{"formula": "CaScMg₄", "sg": "No. 12", "xc": "r²SCAN", "modulus of the scandium nuclear quadrupole coupling e²Qq/h [MHz]": 7.86, "highest nuclear quadrupole resonance frequency of scandium [MHz]": 1.65}
{"formula": "GdCo₂CmO₆", "sg": "No. 26", "xc": "r²SCAN+U", "modulus of the cobalt nuclear quadrupole coupling e²Qq/h [MHz]": 21.9, "highest nuclear quadrupole resonance frequency of cobalt [MHz]": 4.45}
{"formula": "Sr₂CaPdPt₈", "sg": "No. 166", "xc": "r²SCAN", "modulus of the calcium nuclear quadrupole coupling e²Qq/h [MHz]": 3.51, "highest nuclear quadrupole resonance frequency of calcium [MHz]": 0.751, "zz component of the Pd electric-field-gradient tensor in its principal axis system [×10²¹ V/m²]": -11.1, "EFG asymmetry (Pd)": 0.00, "modulus of the palladium nuclear quadrupole coupling e²Qq/h [MHz]": 177, "highest nuclear quadrupole resonance frequency of palladium [MHz]": 53.2}
{"formula": "Sr₂PtGeN", "sg": "No. 11", "xc": "r²SCAN", "modulus of the nitrogen nuclear quadrupole coupling e²Qq/h [MHz]": 1.12, "highest nuclear quadrupole resonance frequency of nitrogen [MHz]": 0.910}
{"formula": "BaMgAsF", "sg": "No. 129", "xc": "r²SCAN", "modulus of the magnesium nuclear quadrupole coupling e²Qq/h [MHz]": 1.75, "highest nuclear quadrupole resonance frequency of magnesium [MHz]": 0.526, "zz component of the As electric-field-gradient tensor in its principal axis system [×10²¹ V/m²]": 0.106, "EFG asymmetry (As)": 0.00, "modulus of the arsenic nuclear quadrupole coupling e²Qq/h [MHz]": 0.800, "highest nuclear quadrupole resonance frequency of arsenic [MHz]": 0.400}
{"formula": "SiSeS", "sg": "No. 46", "xc": "r²SCAN+rVV10", "modulus of the sulfur nuclear quadrupole coupling e²Qq/h [MHz]": 21.5, "highest nuclear quadrupole resonance frequency of sulfur [MHz]": 11.5}
{"formula": "RbNaReBr₆", "sg": "No. 163", "xc": "r²SCAN+rVV10", "modulus of the sodium nuclear quadrupole coupling e²Qq/h [MHz]": 0.832, "highest nuclear quadrupole resonance frequency of sodium [MHz]": 0.416, "zz component of the Re electric-field-gradient tensor in its principal axis system [×10²¹ V/m²]": -0.74, "EFG asymmetry (Re)": 0.00, "modulus of the rhenium nuclear quadrupole coupling e²Qq/h [MHz]": 34.5, "highest nuclear quadrupole resonance frequency of rhenium [MHz]": 10.3}
{"formula": "aeschynite-type calcium metatantalate", "xc": "r²SCAN", "modulus of the tantalum nuclear quadrupole coupling e²Qq/h [MHz]": 764, "highest nuclear quadrupole resonance frequency of tantalum [MHz]": 149}
{"formula": "Ti₂RuB₂", "sg": "No. 127", "xc": "r²SCAN", "modulus of the ruthenium nuclear quadrupole coupling e²Qq/h [MHz]": 126, "highest nuclear quadrupole resonance frequency of ruthenium [MHz]": 37.8, "zz component of the B electric-field-gradient tensor in its principal axis system [×10²¹ V/m²]": 0.06, "EFG asymmetry (B)": 0.55, "modulus of the boron nuclear quadrupole coupling e²Qq/h [MHz]": 0.056, "highest nuclear quadrupole resonance frequency of boron [MHz]": 0.030}
{"formula": "ZrNiAs", "sg": "No. 194", "xc": "r²SCAN", "modulus of the nickel nuclear quadrupole coupling e²Qq/h [MHz]": 5.20, "highest nuclear quadrupole resonance frequency of nickel [MHz]": 2.60, "zz component of the As electric-field-gradient tensor in its principal axis system [×10²¹ V/m²]": 2.54, "EFG asymmetry (As)": 0.00, "modulus of the arsenic nuclear quadrupole coupling e²Qq/h [MHz]": 19.1, "highest nuclear quadrupole resonance frequency of arsenic [MHz]": 9.55}
{"formula": "sodium tetraiodoindate", "sg": "No. 14", "xc": "r²SCAN+rVV10", "modulus of the indium nuclear quadrupole coupling e²Qq/h [MHz]": 80.2, "highest nuclear quadrupole resonance frequency of indium [MHz]": 12.5}
{"formula": "Li₈GdO₆", "sg": "No. 148", "xc": "r²SCAN", "modulus of the oxygen nuclear quadrupole coupling e²Qq/h [MHz]": 0.646, "highest nuclear quadrupole resonance frequency of oxygen [MHz]": 0.185}
{"formula": "TiCrB4", "sg": "Immm", "xc": "r²SCAN", "modulus of the chromium nuclear quadrupole coupling e²Qq/h [MHz]": 8.27, "highest nuclear quadrupole resonance frequency of chromium [MHz]": 4.14, "zz component of the B electric-field-gradient tensor in its principal axis system [×10²¹ V/m²]": 0.55, "EFG asymmetry (B)": 0.34, "modulus of the boron nuclear quadrupole coupling e²Qq/h [MHz]": 0.544, "highest nuclear quadrupole resonance frequency of boron [MHz]": 0.278}
{"formula": "Rb₂BaInSb₂", "sg": "No. 26", "xc": "r²SCAN+rVV10", "modulus of the indium nuclear quadrupole coupling e²Qq/h [MHz]": 91.4, "highest nuclear quadrupole resonance frequency of indium [MHz]": 14.5}
{"formula": "titanium(IV) sulfate", "sg": "No. 12", "xc": "r²SCAN+rVV10", "modulus of the sulfur nuclear quadrupole coupling e²Qq/h [MHz]": 8.58, "highest nuclear quadrupole resonance frequency of sulfur [MHz]": 4.31}
{"formula": "SrGdAl₃O₇ melilite", "sg": "No. 35", "xc": "r²SCAN", "modulus of the gadolinium nuclear quadrupole coupling e²Qq/h [MHz]": 804, "highest nuclear quadrupole resonance frequency of gadolinium [MHz]": 410}